Computed values

triclinic C13H16N6O (P-1, No. 2); r²SCAN+rVV10 shifted to the HSE06 gap; refractive index at 589 nm (at 47° from a): 1.61; refractive index at 589 nm (at 48° from b): 1.87; refractive index at 589 nm (at 41° from c): 1.95
cubic TaMoNiAl (F-43m, No. 216); EAM (force field); lowest optical phonon at the zone centre (negative if imaginary): 154.4 cm⁻¹
cubic Cs2NaCoC6N6 (Fm-3m, No. 225); r²SCAN; energy of formation: -0.29 eV per atom
(111) orthorhombic Sm3Tl5 surface (Cmcm, No. 63), Tl-terminated, with Tl and Sm beneath; r²SCAN; surface energy: 0.79 J/m²
BeSe2 (Pa-3); r²SCAN+D3(BJ)-ATM (remark: doubtful); static permittivity: 26.1
trigonal Mg2Ga2Se2S3 (P-3m1, No. 164); r²SCAN+rVV10 (remark: without LO-TO splitting); top optical phonon: 462 cm⁻¹
monoclinic C6H24B2CrN2 (C2/c, No. 15); r²SCAN+rVV10; net moment: 0.00 μB per atom
rhombohedral FeCo2Al4 (R-3m, No. 166); r²SCAN; theoretical band gap: 0.00 eV